Computed values

NaMnF$_5$ [C2/c, monoclinic] | PBE+U | conventional cell volume: 401.5 Å³ | number of formula units Z: 4
BaSiCO [P3m1, trigonal] | PW91 | volume of the unit cell: 64.96 Å³ | number of formula units Z: 1 | volume per atom: 16.24 Å³
CsKScInCl$_6$ [R3, rhombohedral] | r2SCAN+rVV10 | cell volume (hexagonal axes, Z = 3): 925.9 Å³
Sc$_5$PdH$_4$ [P4/mmm, tetragonal] | r2SCAN | cell volume (Z = 1): 141.6 Å³
KPO$_3$ [P2$_1$/c, monoclinic] | r2SCAN | unit cell volume: 300.8 Å³ | number of atoms in the cell: 20 | volume per atom: 15.04 Å³
defect chalcopyrite ZnGa$_2$S$_4$ | r2SCAN | unit cell volume: 293.4 Å³ | number of formula units Z: 2
Ag$_3$PO$_4$ [P$\bar{4}$3m, cubic] | r2SCAN | unit-cell volume: 114.3 Å³ | number of atoms in the cell: 8 | volume per atom: 14.29 Å³
CrGe$_2$ [I4/mcm, tetragonal] | PBEsol | unit cell volume (12 atoms): 171.5 Å³ | volume per atom: 14.29 Å³
Yb$_2$Ga [Pnma, orthorhombic] | r2SCAN | unit cell volume (Z = 4): 311.0 Å³
titanite-type CaSi$_2$O$_5$ | MS2 | cell volume: 321.0 Å³ | number of atoms in the cell: 32
CaAlLaAg [P4mm, tetragonal] | HSE06 | conventional cell volume: 107.9 Å³ | number of atoms in the cell: 4
gamma-FeSi$_2$ | PBEsol | unit cell volume: 152.1 Å³ | number of atoms in the cell: 12 | volume per atom: 12.68 Å³
BaCa$_3$O$_4$ [Cmmm, orthorhombic] | PBEsol+D3(BJ) | cell volume V (16 atoms): 238.7 Å³
AgCu$_7$ [P4/mmm, tetragonal] | HSE12s | volume of the conventional unit cell: 103.5 Å³ | number of atoms in the cell: 8
Pd6SiSe2 [P-62m] | PBEsol | cell volume (9 atoms): 136.9 Å³
Ti$_2$NbPd$_8$ [C2/m, monoclinic] | PET-MAD-S 1.6 (machine-learned potential) | volume of the conventional unit cell: 335.0 Å³ | number of atoms in the cell: 22
La$_2$Ni$_8$ZnGa [P$\bar{6}$m2, hexagonal] | LDA | volume of the conventional unit cell: 166.4 Å³ | number of atoms in the cell: 12
P$_2$S$_7$ [P$\bar{1}$, triclinic] | r2SCAN+rVV10 | unit cell volume: 429.3 Å³ | number of atoms in the cell: 18
LaIr$_3$Ge$_2$ [P6/mmm, hexagonal] | optB88-vdW | conventional cell volume: 109.8 Å³ | number of atoms in the cell: 6 | volume per atom: 18.30 Å³
La$_4$TeS$_3$ [P6$_3$/mmc, hexagonal] | r2SCAN | cell volume V (16 atoms): 442.1 Å³
Zr$_2$CoNi [Amm2, orthorhombic] | GAM | unit cell volume: 134.1 Å³ | number of atoms in the cell: 8
Ba$_3$Ca [Pm$\bar{3}$m, cubic] | PBEsol | volume of the unit cell: 216.7 Å³ | number of formula units Z: 1
Ta$_8$Co$_2$AlGa [P422, tetragonal] | PET-OMat-S (machine-learned potential) | volume of the unit cell (12 atoms): 197.8 Å³ | volume per atom: 16.48 Å³
La$_2$PtZn [Amm2, orthorhombic] | LDA | cell volume V: 194.9 Å³ | number of formula units Z: 2
TiSnNbS6 [P-31c] | r2SCAN+rVV10 | volume of the unit cell: 380.6 Å³ | number of formula units Z: 2
rutile-type MgH$_2$ | PET-MAD-S 1.6 (machine-learned potential) | volume of the conventional unit cell (Z = 2): 59.97 Å³
Re$_2$WTiTe$_8$ [Pm, monoclinic] | PBE+D3(BJ) | unit cell volume: 287.5 Å³ | number of formula units Z: 1
Li2SnBr6 [R-3] | vdW-DF3-opt2 | cell volume (hexagonal axes, Z = 3): 709.6 Å³
Ca5ScAu6 [Cmmm] | r2SCAN | conventional cell volume: 544.3 Å³ | number of formula units Z: 2
NbW$_2$O$_3$ [P4/mmm, tetragonal] | r2SCAN | unit cell volume: 71.40 Å³ | number of atoms in the cell: 6
Cu$_2$ZnCl$_4$ [I$\bar{4}$2m, tetragonal] | PET-OMat-S (machine-learned potential) | unit cell volume (Z = 2): 317.0 Å³
Ta$_9$V$_3$Nb$_2$ [P1, triclinic] | PET-OMat-S (machine-learned potential) | cell volume (14 atoms): 242.9 Å³